According to r2SCAN, the yttrium gold sulfide Y₃AuS₆ [P-1, no. 2] (at 600 kelvin) has a cubic anharmonicity of the forces at classical thermal amplitudes as a percentage of the harmonic term of 25, a four-phonon share of heat-carrying phonon scattering in per cent of 10 and a coherences' conductivity κ_C as a percentage of total lattice thermal conductivity of 12.
At the r²SCAN+rVV10 shifted to the HSE06 gap level, Nb₃TeI₃Cl₄ [P3m1, no. 156] shows a computed absorption onset relative to the band gap of 0.02 eV, a photon energy at which the direct absorption coefficient reaches 10 μm⁻¹ of 1.85 eV, an absorption coefficient at 589 nm from direct transitions of 3.9 per μm and an ideal PCE at 0.5 μm absorber thickness (direct transitions only) of 30.1 %.
At the r2SCAN level, Zr₅CdIn₃ intermetallic [P6₃/mcm, no. 193] shows a ρ_calc of 7.59 g cm⁻³, an energy relative to competing phases of 5 meV atom⁻¹, an E_coh of 4.43 eV atom⁻¹ and a DOS at the Fermi level of 0.73 per eV per atom.
At the r2SCAN level, the (211) surface plane of bismuth copper oxide BiCu₂O₄ [I4₁/a, no. 88] (Cu-terminated, with O beneath, from the bulk band edges) shows a conduction band minimum below the vacuum level of 5.15 eV.
At the r²SCAN+U level, VO [Cmcm] shows a heat of formation of -2.09 eV atom⁻¹. Measurements on VO (face-centred cubic, Fm-3m) find a formation enthalpy of -431.8 kJ/mol (298 K).
According to r²SCAN+rVV10, C15H15ClN2O3 [P-1] has an energy above the ground-state hull of 203 meV atom⁻¹, an E_coh of 4.97 eV atom⁻¹ and a ρ_calc of 1.48 g cm⁻³.
At the HSE06 level, the yttrium magnesium chromium oxide Y₄MgCr₃O₁₂ [P-1, no. 2] shows a high-frequency relative permittivity of 4.57, a refraction index of 2.14, a birefringence magnitude of 0.094, a sub-bandgap reflectance of 0.132 and an optical polarizability of 28.5 Å³ per formula unit.
According to r²SCAN+rVV10, the strontium telluride SrTe₃ [P4/mmm, no. 123] has a bare plasma frequency ω_pl of 7.30 eV, a square root of the mean-square Fermi velocity of 15.2 ×10⁵ m/s, an interconnect figure of merit ρλ of 14.1 ×10⁻¹⁶ Ω m², a min. plasma freq. of 7.15 eV, a Drude plasma energy (maximum over directions) of 7.38 eV and a best-axis ρλ of 14.0 ×10⁻¹⁶ Ω m².
According to r²SCAN+rVV10 with HSE06 band edges, bcc W(100)/hexagonal GaN(10-10) (remark: this method failed a lab check: a barrier's change between two metals on one substrate) has a Schottky barrier to the conduction band of 1.15 eV and a Schottky barrier to the valence band of 2.05 eV. In the lab, W on GaN shows a Schottky barrier for electrons of 0.8 eV.
At the r²SCAN with HSE06 band edges level, substitutional Si on the Al site in barium aluminum niobium oxide BaAlNbO₅ [C2/c, no. 15] (at the allowed chemical potentials that minimize its formation energy) (remark: further charges may be stable) shows a formation energy with the Fermi level at midgap of -1.33 eV.
According to r²SCAN+rVV10, C6H4Br2S [P21/c] has an elastic modulus c11 of 28.1 GPa, an elastic modulus c12 of 5.9 GPa, an elastic modulus c13 of 5.6 GPa, an elastic modulus c22 of 17.7 GPa, an elastic modulus c23 of 7.5 GPa and an elastic modulus c33 of 18.0 GPa.
At the r²SCAN+U level, Sr2Pb2CuFeO6 [Pnc2] shows an electric field gradient V_zz at Cu of -10.8 ×10²¹ V/m², an asymmetry parameter of the electric field gradient at Cu of 0.13, a size of the Cu NMR quadrupolar coupling C_Q of 57.2 MHz, a highest pure quadrupole resonance frequency of copper of 28.7 MHz, an electric field gradient V_zz at Fe of 10.4 ×10²¹ V/m² and an asymmetry parameter of the electric field gradient at Fe of 0.07.
At the r²SCAN+rVV10 level, orthorhombic CaCl₂(010) covered by perovskite LaLuO₃(001) shows a W_sep of 1.20 J/m^2, a shortest nearest-neighbour distance across the interface of 2.23 Å and an interfacial dipole shift of -2.27 eV.
According to r²SCAN+rVV10, Si₀.₅₆Zr₀.₂₄Al₀.₂O₁.₆₃N₀.₁₈ glass (remark: a learned potential made the glass) has a density d of 3.22 g cm⁻³.
At the r2SCAN level, HfNbMnCo intermetallic [F-43m, no. 216] shows an ε_2^inter(3 eV) of 26 and an ε_2^inter(5 eV) of 11.
At the HSE06 with r²SCAN's spin-orbit shift level, a PtSSe/WTeSe heterobilayer shows a computed bandgap of WTeSe of 1.49 eV and a computed bandgap of PtSSe of 2.11 eV.
At the r2SCAN level, Ti6CoZn [I4/mmm] shows a bare plasma frequency ω_pl of 2.19 eV, a square root of the mean-square Fermi velocity of 1.93 ×10⁵ m/s, an interconnect figure of merit ρλ of 21.9 ×10⁻¹⁶ Ω m², a min. plasma freq. of 1.70 eV, a Drude plasma energy (maximum over directions) of 2.39 eV and a best-axis ρλ of 18.9 ×10⁻¹⁶ Ω m².
At the r²SCAN+rVV10 level, C₁₀H₁₂N₂ [Cc, no. 9] shows an effective mass of electrons at an angle of 2° to the crystallographic a axis of 2.5 mₑ and an electron mass parallel to the b-axis of 8.5 mₑ.
According to r2SCAN, Nd₃Mn₄Sn₄ intermetallic [Immm, no. 71] has a maximum atomic-sphere spin moment excluding 4f moments of 4.00 μ_B and an energy difference E_non-AM − E_AM between the most stable non-altermagnetic and altermagnetic orders of -105 meV per magnetic atom.
According to HSE06, KSrGd₂Y₃O₅Cl₆ [Cm, no. 8] has a heat of formation of -2.92 eV atom⁻¹.
According to r2SCAN, La2ScSbO7 [Imma] (at 300 K) has a cubic anharmonicity of the forces at classical thermal amplitudes as a percentage of the harmonic term of 14, a four-phonon share of heat-carrying phonon scattering in per cent of 13 and a coherences' conductivity κ_C as a percentage of total lattice thermal conductivity of 13.
According to r2SCAN, the gadolinium ruthenium boride GdRu₂B₂ [Fddd, no. 70] has a pressure coefficient of the highest-frequency mode of 6.6 cm-1/GPa, a mode Grüneisen parameter γ(ω_max) of 1.58, a lowest Grüneisen parameter among modes from 50 cm-1 upward of -2.3 and a B_0 of 188 GPa.
At the r2SCAN level, CsIO₃ [Pmn2₁, no. 31] shows an electric field gradient V_zz at Cs of 2.79 ×10²¹ V/m², an asymmetry parameter of the electric field gradient at Cs of 0.53, a size of the Cs NMR quadrupolar coupling C_Q of 0.232 MHz, a highest pure quadrupole resonance frequency of cesium of 0.048 MHz, an electric field gradient V_zz at I of -52.4 ×10²¹ V/m² and an asymmetry parameter of the electric field gradient at I of 0.00.
At the r2SCAN level, L12 Au₃Ni shows a softest optical mode frequency at q = 0 (negative if unstable) of 84.07 cm⁻¹, a λ of 0.167 and an electronic MFP λ_e (T = 300 K) of 17.88 nm.
According to r2SCAN, the zinc manganese hafnium sulfide ZnMnHfS₄ [Imma, no. 74] has a DOS at the Fermi level of 0.040 per eV per atom.
At the r2SCAN level, BiNb4Se8 [Imm2] shows a worst-axis resistivity scaling figure of merit ρ_0 × λ of 154 ×10⁻¹⁶ Ω m² and a spin polarization P of the electric current of 32 %.
At the r2SCAN level, MgAgAs-type ScAuSn shows a ⟨ω_ph⟩ of 146 cm⁻¹, an equivalent Debye temperature for the first phonon frequency moment of 281 K, a largest gap in the vibrational density of states (VDOS) of 46 cm⁻¹, a ZPVE of 27.2 meV atom⁻¹ and a c_V(298 K) of 0.198 J g⁻¹ K⁻¹.
At the r²SCAN+rVV10 level, CsK2AgO [P4/mmm] shows an energy above the ground-state hull of 120 meV atom⁻¹, an E_coh of 2.34 eV atom⁻¹ and a ρ_calc of 3.45 g cm⁻³.
According to r2SCAN, the barium copper iridium oxide Ba₄CuIr₂O₉ [P1, no. 1] has a computed minimum vertical gap between the valence and conduction bands of 0.44 eV and a computed energy gap including spin-orbit interaction of 0.53 eV.
According to r²SCAN+rVV10, Sr3BrCl5 [C2/m] has an effective mass of holes at 3° to the a-axis of 3.3 mₑ, a m_h* along b of 4.4 mₑ and a valence-band hole effective mass at an angle of 3° to the reciprocal axis c* of 11 mₑ.
According to r2SCAN, Ru₄Al₁₃ intermetallic [C2/m, no. 12] has a shear modulus of elasticity of 82.7 GPa, a Young's modulus of 209 GPa, a negative ratio of transverse to axial strain of 0.26, a ρ_calc of 4.87 g cm⁻³, a bulk modulus B of 147 GPa and a universal anisotropy factor A_U of 0.38.
At the r²SCAN with HSE06 band edges level, the H interstitial in α-AlF₃ [R-3c, no. 167] shows a zero-phonon line (ZPL) for hole capture at q = 0 of 6.64 eV, a lattice relaxation energy for hole capture by the 0 charge state of 4.81 eV, a luminescence peak if a centre of charge 0 captures a hole radiatively of 1.83 eV and a PL FWHM (300 K, hole capture, initial charge 0) of 1.23 eV.